{"compound": "tetragonal Ni2CuAl", "space_group": "No. 123", "method": "HSE03", "cell volume V (4 atoms) [Å³]": 45.30}